According to r2SCAN, orthorhombic Ti₂NiGa₃ (Pmm2, no. 25) has an electrons per atom (filled shells, Ti 3d) of 2.9, a band centre from the Fermi level (filled shells, Ti 3d) of -1.81 eV, an electrons per atom (filled shells, Ni 3d) of 8.8, a band centre from the Fermi level (filled shells, Ni 3d) of -2.04 eV, an electrons per atom (filled shells, Ga 4s) of 1.0 and a band centre from the Fermi level (filled shells, Ga 4s) of -7.41 eV.

According to r2SCAN+rVV10, orthorhombic C₂H₈N₂S₂Zn₂ (Pbca, no. 61) has an electrons per atom (filled shells, N 2p) of 4.1, a band centre from the valence band top (filled shells, N 2p) of -5.90 eV, an electrons per atom (filled shells, H 1s) of 0.6, a band centre from the valence band top (filled shells, H 1s) of -6.41 eV, an electrons per atom (filled shells, Zn 3d) of 10 and a band centre from the valence band top (filled shells, Zn 3d) of -5.47 eV.

According to r2SCAN, orthorhombic NiPd₁₄Au (Amm2, no. 38) has an electrons per atom (filled shells, Ni 3d) of 8.6, a band centre from the Fermi level (filled shells, Ni 3d) of -2.44 eV, an electrons per atom (filled shells, Pd 4d) of 9.3, a band centre from the Fermi level (filled shells, Pd 4d) of -2.55 eV, an electrons per atom (filled shells, Au 5d) of 9.7 and a band centre from the Fermi level (filled shells, Au 5d) of -4.30 eV.

According to r2SCAN, Mg3AgIn4 (C2/m) has an electrons per atom (filled shells, Ag 4d) of 9.9, a band centre from the Fermi level (filled shells, Ag 4d) of -5.27 eV, an electrons per atom (filled shells, In 5s) of 1.4, a band centre from the Fermi level (filled shells, In 5s) of -5.18 eV, an electrons per atom (filled shells, In 5p) of 2.4 and a band centre from the Fermi level (filled shells, In 5p) of -3.04 eV.

At the r2SCAN level, hexagonal Hf₄PN₃ (P6₃/mmc, no. 194) shows an electrons per atom (filled shells, Hf 5d) of 2.6, a band centre from the Fermi level (filled shells, Hf 5d) of -4.23 eV, an electrons per atom (filled shells, P 3p) of 3.7, a band centre from the Fermi level (filled shells, P 3p) of -3.85 eV, an electrons per atom (filled shells, N 2p) of 4.1 and a band centre from the Fermi level (filled shells, N 2p) of -5.85 eV.

According to r2SCAN, orthorhombic Sc₂CoNiAl₄ (Amm2, no. 38) has an electrons per atom (filled shells, Sc 3d) of 1.8, a band centre from the Fermi level (filled shells, Sc 3d) of -1.88 eV, an electrons per atom (filled shells, Co 3d) of 8.1, a band centre from the Fermi level (filled shells, Co 3d) of -1.48 eV, an electrons per atom (filled shells, Ni 3d) of 8.9 and a band centre from the Fermi level (filled shells, Ni 3d) of -2.25 eV.

At the r2SCAN+U level, trigonal BaV₂SbO₈ (P-3, no. 147) shows an electrons per atom (filled shells, Ba 5p) of 5.9, a band centre from the Fermi level (filled shells, Ba 5p) of -13.73 eV, an electrons per atom (filled shells, V 3d) of 3.0, a band centre from the Fermi level (filled shells, V 3d) of -6.01 eV, an electrons per atom (filled shells, Sb 5s) of 0.9 and a band centre from the Fermi level (filled shells, Sb 5s) of -9.36 eV.

According to r2SCAN+rVV10, K2TiOSe2 (C2/m) has an electrons per atom (filled shells, Se 4p) of 5.0 and a band centre from the valence band top (filled shells, Se 4p) of -0.93 eV.

According to r2SCAN, tetragonal BaPd₂InGe (P4/nmm, no. 129) has an electrons per atom (filled shells, In 5p) of 2.1, a band centre from the Fermi level (filled shells, In 5p) of -2.81 eV, an electrons per atom (filled shells, Ge 4s) of 1.6, a band centre from the Fermi level (filled shells, Ge 4s) of -8.68 eV, an electrons per atom (filled shells, Ge 4p) of 3.0 and a band centre from the Fermi level (filled shells, Ge 4p) of -2.89 eV.

According to r2SCAN+rVV10, triclinic C₁₁H₁₂N₂O₃S (P-1, no. 2) has an electrons per atom (filled shells, N 2p) of 3.8, a band centre from the valence band top (filled shells, N 2p) of -5.64 eV, an electrons per atom (filled shells, S 3p) of 3.9 and a band centre from the valence band top (filled shells, S 3p) of -3.66 eV.

According to r2SCAN, La2IrCu3 (Fmmm) has an electrons per atom (filled shells, Cu 3d) of 9.7 and a band centre from the Fermi level (filled shells, Cu 3d) of -3.18 eV.

At the r2SCAN level, hexagonal SrLaZn₄ (P6/mmm, no. 191) shows an electrons per atom (filled shells, La 5d) of 3.3, a band centre from the Fermi level (filled shells, La 5d) of -1.73 eV, an electrons per atom (filled shells, La 4f) of 0.2, a band centre from the Fermi level (filled shells, La 4f) of -1.04 eV, an electrons per atom (filled shells, Zn 3d) of 10 and a band centre from the Fermi level (filled shells, Zn 3d) of -7.16 eV.

According to r2SCAN, tetragonal TiTaMnRh (P4mm, no. 99) has an electrons per atom (filled shells, Ti 3d) of 2.8, a band centre from the Fermi level (filled shells, Ti 3d) of -2.63 eV, an electrons per atom (filled shells, Ta 5d) of 3.9, a band centre from the Fermi level (filled shells, Ta 5d) of -3.31 eV, an electrons per atom (filled shells, Mn 3d) of 6.0 and a band centre from the Fermi level (filled shells, Mn 3d) of -2.17 eV.

At the r2SCAN level, orthorhombic CuBSe₂ (Pna2₁, no. 33) shows an electrons per atom (filled shells, Cu 3d) of 9.8, a band centre from the valence band top (filled shells, Cu 3d) of -2.14 eV, an electrons per atom (filled shells, B 2p) of 2.3, an electrons per atom (filled shells, Se 4p) of 4.3 and a band centre from the valence band top (filled shells, Se 4p) of -4.48 eV.

At the r2SCAN level, Sr2Pt4Ge3Si (P-4m2) shows an electrons per atom (filled shells, Si 3p) of 2.9 and a band centre from the Fermi level (filled shells, Si 3p) of -3.57 eV.

According to r2SCAN, orthorhombic BaNb₈O₁₄ (Pbam, no. 55) has an electrons per atom (filled shells, Ba 5p) of 5.9, a band centre from the valence band top (filled shells, Ba 5p) of -12.79 eV, an electrons per atom (filled shells, Nb 4d) of 3.1, a band centre from the valence band top (filled shells, Nb 4d) of -3.59 eV, an electrons per atom (filled shells, O 2p) of 4.9 and a band centre from the valence band top (filled shells, O 2p) of -4.98 eV.

According to r2SCAN+rVV10, orthorhombic Ca₃SbP (Pmma, no. 51) has an electrons per atom (filled shells, Sb 5s) of 1.8, a band centre from the Fermi level (filled shells, Sb 5s) of -9.00 eV, an electrons per atom (filled shells, Sb 5p) of 4.9, a band centre from the Fermi level (filled shells, Sb 5p) of -2.12 eV, an electrons per atom (filled shells, P 3p) of 5.0 and a band centre from the Fermi level (filled shells, P 3p) of -2.30 eV.

At the r2SCAN level, rhombohedral KZnP₃O₉ (R3, no. 146) shows an electrons per atom (filled shells, O 2p) of 5.1 and a band centre from the valence band top (filled shells, O 2p) of -2.83 eV.

According to r2SCAN, orthorhombic CaYNi₂Si₄ (Amm2, no. 38) has an electrons per atom (filled shells, Y 4d) of 2.3, a band centre from the Fermi level (filled shells, Y 4d) of -2.92 eV, an electrons per atom (filled shells, Ni 3d) of 8.9, a band centre from the Fermi level (filled shells, Ni 3d) of -2.56 eV, an electrons per atom (filled shells, Si 3p) of 3.1 and a band centre from the Fermi level (filled shells, Si 3p) of -3.56 eV.

According to r2SCAN+U, rhombohedral Cs₂BiCu₃F₁₂ (R-3m, no. 166) has an electrons per atom (filled shells, Cu 3d) of 9.1, a band centre from the valence band top (filled shells, Cu 3d) of -3.18 eV, an electrons per atom (filled shells, F 2p) of 5.7 and a band centre from the valence band top (filled shells, F 2p) of -3.42 eV.

According to r2SCAN, monoclinic Ba₈IrPdAu₂ (P2/m, no. 10) has an electrons per atom (filled shells, Au 5d) of 9.9 and a band centre from the Fermi level (filled shells, Au 5d) of -4.83 eV.

According to r2SCAN, ScAsSe (Pnma) has an electrons per atom (filled shells, Sc 3d) of 1.8, an electrons per atom (filled shells, As 4s) of 1.7, a band centre from the valence band top (filled shells, As 4s) of -11.05 eV, an electrons per atom (filled shells, As 4p) of 3.5, a band centre from the valence band top (filled shells, As 4p) of -3.67 eV and an electrons per atom (filled shells, Se 4p) of 4.7.

According to r2SCAN, cubic CuCoCr₄S₈ (F-43m, no. 216) has an electrons per atom (filled shells, Cu 3d) of 9.6, a band centre from the Fermi level (filled shells, Cu 3d) of -2.00 eV, an electrons per atom (filled shells, Co 3d) of 7.4, a band centre from the Fermi level (filled shells, Co 3d) of -2.61 eV, an electrons per atom (filled shells, Cr 3d) of 4.7 and a band centre from the Fermi level (filled shells, Cr 3d) of -2.22 eV.

At the r2SCAN+rVV10 level, C2H5Cl (P21/c) shows an electrons per atom (filled shells, C 2p) of 3.3, an electrons per atom (filled shells, H 1s) of 0.7, a band centre from the valence band top (filled shells, H 1s) of -3.92 eV, an electrons per atom (filled shells, Cl 3p) of 5.2 and a band centre from the valence band top (filled shells, Cl 3p) of -1.29 eV.